DFT results

At the HSE06 level, wurtz-stannite Li2CdGeO4 shows a cell volume (16 atoms) of 187.2 Å³ and a volume per atom of 11.70 Å³.

According to HSE06+D3(BJ), silicon ditelluride (Ibam, No. 72) has a unit cell volume (12 atoms) of 372.8 Å³.

According to HSE12s, Sc3CuAl2 (P4/mmm, No. 123) has a unit cell volume of 113.1 Å³ and a number of atoms in the cell of 6.

According to PBEsol, NiPt3Si4 (P2_1/m, No. 11) has a cell volume (16 atoms) of 226.4 Å³.

According to PET-OMat-S (machine-learned potential), MnZn3 (P6_3/mmc, No. 194) has a unit-cell volume (8 atoms) of 112.2 Å³.

At the rVV10 level, HfPt3S3Se5 (Pm, No. 6) shows a unit cell volume of 267.4 Å³ and a number of formula units Z of 1.

According to PBEsol, Li2MgBr4 (Cmmm, No. 65) has a unit cell volume (14 atoms) of 320.9 Å³.

At the HSE06 level, PbZn4S3Se2 (Imm2, No. 44) shows a unit-cell volume of 475.6 Å³ and a number of atoms in the cell of 20.

According to rev-vdW-DF2, PtSe2O6F2 (P-3, No. 147) has a cell volume V (Z = 1) of 156.8 Å³.

At the PBEsol level, In3Ga2P5 (C2, No. 5) shows a unit cell volume of 462.1 Å³ and a number of formula units Z of 2.

At the r2SCAN level, HfZr3Ti3Ga (P3m1) shows a cell volume V (Z = 2) of 317.0 Å³ and a volume per atom of 19.81 Å³.

According to r2SCAN, ErCuW2O8 (P2/c, No. 13) has a volume of the unit cell of 288.0 Å³, a number of formula units Z of 2 and a volume per atom of 12.00 Å³.

According to PET-OMAD-S+D3(BJ) (machine-learned potential), KSnP (P6_3mc, No. 186) has a unit cell volume (6 atoms) of 162.9 Å³ and a volume per atom of 27.16 Å³.

According to r2SCAN, Ga4O2(BO4)(BO3) (Pmn21) has a unit cell volume of 335.7 Å³ and a number of formula units Z of 2.

According to LDA, Mo2CSi (P-6m2, No. 187) has a unit-cell volume of 48.52 Å³ and a number of atoms in the cell of 4.

According to PBEsol, CdMnSeTe (R3m, No. 160) (remark: not the ground state) has a unit-cell volume (hexagonal axes, Z = 3) of 348.0 Å³ and a volume per atom of 29.00 Å³.